At the HSE06 hybrid DFT level, K2PbF2I4 [I4/mmm] shows a volume of the unit cell (18 atoms) of 663.8 Å³.